Simulation summary

formula & space group & theory & result \\
\hline
Pd9AuTe2 & P4/mmm & r2SCAN & E above hull 45 meV/atom; cohesive energy 3.91 eV per atom; density of states at the Fermi level 0.59 per eV per atom; band value of the electronic specific heat coefficient 16.7 mJ/(mol K²); density ρ 11.98 g/cm³; formation energy E$_{f}$ calculated with spin–orbit coupling (SOC) -0.164 eV per atom \\
tetragonal La$_{3}$AgZn$_{2}$ & P4/mmm & r2SCAN & E above hull 0.0 meV/atom; cohesive energy 3.25 eV per atom; density of states at the Fermi level 0.89 per eV per atom; band value of the electronic specific heat coefficient 12.54 mJ/(mol K²); density ρ 6.75 g/cm³ \\